## GaCr3VSe8 (space group R3m, No. 160)
DFT (r2SCAN) results
states at the Fermi level: 0.32 per eV per atom

## SrPd2Sb (space group Pnma, No. 62)
DFT (r2SCAN) results
states at the Fermi level: 0.33 per eV per atom

## La5Mg4Ag (space group P4/mmm, No. 123)
DFT (r2SCAN) results
states at the Fermi level: 0.80 per eV per atom

## Pt8In2Bi (space group P4/mmm, No. 123)
DFT (r2SCAN) results
states at the Fermi level: 0.46 per eV per atom

## NbVPt4 (space group Pmmm, No. 47)
DFT (r2SCAN) results
states at the Fermi level: 0.49 per eV per atom

## Y8PtIn2 (space group C2/m, No. 12)
DFT (r2SCAN) results
states at the Fermi level: 0.86 per eV per atom

## PbNbS2 (space group P63/mmc, No. 194)
DFT (r2SCAN) results
states at the Fermi level: 0.30 per eV per atom

## ordered PdIn0.75Ga0.25 (space group P4/mmm, No. 123)
DFT (r2SCAN) results
states at the Fermi level: 0.34 per eV per atom

## HfTaFe2 (space group P4/mmm)
DFT (r2SCAN) results
states at the Fermi level: 0.56 per eV per atom

## Hf5Sn3Se (space group P63/mcm, No. 193)
DFT (r2SCAN) results
states at the Fermi level: 0.32 per eV per atom

## K3NaMg2F9 (space group P-3m1, No. 164)
DFT (r2SCAN) results
states at the Fermi level: 0.69 per eV per atom

## Nb2PtAu2 (space group Immm, No. 71)
DFT (r2SCAN) results
states at the Fermi level: 0.70 per eV per atom

## LaPd2SnSb (space group P4/nmm, No. 129)
DFT (r2SCAN) results
states at the Fermi level: 0.59 per eV per atom

## V3Ru2Rh (space group P4/mmm)
DFT (r2SCAN) results
states at the Fermi level: 1.08 per eV per atom

## Hf3Pd2Zn (space group P4mm, No. 99)
DFT (r2SCAN) results
states at the Fermi level: 0.54 per eV per atom

## Zr4InSbN2 (space group P-6m2, No. 187)
DFT (r2SCAN) results
states at the Fermi level: 0.52 per eV per atom

## half-Heusler DyAuPb
DFT (r2SCAN) results
states at the Fermi level: 0.031 per eV per atom

## Am2O2At (space group C2/m)
DFT (r2SCAN) results
states at the Fermi level: 0.41 per eV per atom

## Sc2RuZn (space group Fm-3m, No. 225)
DFT (r2SCAN) results
states at the Fermi level: 0.50 per eV per atom

## V2CrB2 (space group P4/mbm, No. 127)
DFT (r2SCAN) results
states at the Fermi level: 0.27 per eV per atom

## Ce3Pm4YN8 (space group R-3m, No. 166)
DFT (r2SCAN) results
states at the Fermi level: 0.44 per eV per atom

## Sc3Zr3MnTe2 (space group P-62m, No. 189)
DFT (r2SCAN) results
states at the Fermi level: 0.64 per eV per atom

## Pt2Cu (space group Cmcm, No. 63)
DFT (r2SCAN) results
states at the Fermi level: 0.66 per eV per atom

## La6Ge2AsTe3 (space group C2/m, No. 12)
r²SCAN+rVV10 results
states at the Fermi level: 0.23 per eV per atom

## Hf3Fe2Rh (space group P4/mmm)
DFT (r2SCAN) results
states at the Fermi level: 0.45 per eV per atom

## AgSeF6 (space group P312, No. 149)
DFT (r2SCAN) results
states at the Fermi level: 0.27 per eV per atom

## Sr2Zn3InSn4 (space group P-4m2, No. 115)
DFT (r2SCAN) results
states at the Fermi level: 0.16 per eV per atom

## EuAuIn2 (space group Cmcm, No. 63)
DFT (r2SCAN) results
states at the Fermi level: 0.47 per eV per atom

## BaNi2Ir (space group R-3m, No. 166)
DFT (r2SCAN) results
states at the Fermi level: 1.25 per eV per atom

## PrRu4Sb12 (space group Im-3, No. 204)
DFT (r2SCAN) results
states at the Fermi level: 0.49 per eV per atom

## Co5Ir (space group Pmmn, No. 59)
DFT (r2SCAN) results
states at the Fermi level: 0.68 per eV per atom

## Ti9In3O2 (space group C2, No. 5)
DFT (r2SCAN) results
states at the Fermi level: 0.51 per eV per atom